First-principles data

PtAg (space group P-6m2), face: (0 0 1) by DFT-r2SCAN -> area fraction of {0001} facets in the Wulff shape 13 %